Computed values

Vanadium-site nickel in Sr2V2O7 (space group C2/m, no. 12) was studied in r²SCAN with HSE06 band edges, where its transition level above valence band (-1/-2) equals 3.17 eV, its transition level below conduction band (-1/-2) equals 1.73 eV, its transition level above valence band (-2/-3) equals 4.38 eV and its transition level below conduction band (-2/-3) equals 0.51 eV.

Within r²SCAN with HSE06 band edges, aluminum-site silicon in Al8SbAs7 (space group F-43m, no. 216) (site 16e at 0.13 0.13 0.13, in the growth that favours it most) is found to have a formation energy with Fermi level in mid gap of 0.56 eV.

Cu at infinite dilution in W2C (space group P-31m, no. 162) was studied in r²SCAN (remark: it replaces W; with a chemical potential of 0.0 eV for the replaced atom), where its heat of solution from its element equals 1.08 eV.

Cu2GaSe2S (space group Cc, no. 9) was studied in r²SCAN, where its elastic constant (C11) equals 119 GPa, its elastic constant (C12) equals 55.3 GPa, its elastic constant (C13) equals 51.6 GPa, its elastic constant (C22) equals 122 GPa, its elastic constant (C23) equals 49.7 GPa and its elastic constant (C33) equals 127 GPa.

Within AM05, Li4SO (space group P4/mmm, no. 123) (remark: doubtful: the cell and its end members may not have kept one structure) is found to have an energy of mixing from Li2S and Li2O in the Fm-3m structure of 120.8 meV/atom.

Within r²SCAN, SrCoPdAl5 (space group Imm2) is found to have an electrons per atom (filled shells, Co 3d) of 8.1, a band centre from the Fermi level (filled shells, Co 3d) of -1.53 eV, an electrons per atom (filled shells, Pd 4d) of 9.3, a band centre from the Fermi level (filled shells, Pd 4d) of -4.29 eV, an electrons per atom (filled shells, Al 3p) of 2.3 and a band centre from the Fermi level (filled shells, Al 3p) of -3.13 eV.

Within GGA-PBEsol, Cr2CN (space group C2/m, no. 12) (2 + 2 superlattice) is found to have a formation energy of -0.43 eV/atom.

Ga on Al's site next to Ti on Al's site in wurtzite AlN (space group P63mc) was studied in r²SCAN, where its binding energy (positive if they attract) (Ga_Al(0) + Ti_Al(+1) → Ga_Al–Ti_Al(+1)) equals 0.02 eV, its binding energy (positive if they attract) (Ga_Al(0) + Ti_Al(0) → Ga_Al–Ti_Al(0)) equals 0.00 eV and its binding energy (positive if they attract) (Ga_Al(0) + Ti_Al(-1) → Ga_Al–Ti_Al(-1)) equals -0.03 eV.

Y3RuIn5 (space group P-62m, no. 189) was studied in r²SCAN, where its colour CIELAB (L*) equals 76, its colour CIELAB (a*) equals -1, its colour CIELAB (b*) equals 0.00 and its colour CIELAB (C*) equals 1.

Within r²SCAN+U, Rb5Fe3O6 (space group I-42d, no. 122) is found to have a volume of 19.8 Å³/atom.

Within HSE06, Se vacancy in InSe3 (space group P1) (site 1a at 0.98 0.73 0.35) (remark: further charges may be stable) is found to have a transition level above valence band (+1/0) of 0.26 eV and a transition level below conduction band (+1/0) of 1.15 eV.

ZnBeSe2 (space group Pna21, no. 33) was studied in r²SCAN (remark: signs depend on the cell's orientation), where its piezoelectric strain coefficient (d15) equals 0.0 pC/N, its piezoelectric strain coefficient (d24) equals -0.4 pC/N, its piezoelectric strain coefficient (d31) equals -0.1 pC/N, its piezoelectric strain coefficient (d32) equals -0.2 pC/N and its piezoelectric strain coefficient (d33) equals 0.9 pC/N.

Within r²SCAN, Ti2Fe12P7 (space group P-6) is found to have a mean Bader basin volume (Ti) of 10.0 Å³, a mean Bader basin volume (Fe) of 10.1 Å³ and a mean Bader basin volume (P) of 14.1 Å³.

Within GGA-PBEsol, LaBi4AgS8 (space group R3m) is found to have a lowest optical phonon at the zone centre (negative if imaginary) of 33.47 cm⁻¹, a mean electronic relative permittivity of 9.081 and a long-wavelength refractive index (mean over directions) of 3.014.

RhCuAuIn (space group Pmmm) was studied in r²SCAN, where its formation energy equals -0.24 eV/atom.

C2N4O4Te3 (space group C2/c, no. 15) was studied in HSE06+D3, where its calculated band gap equals 1.33 eV.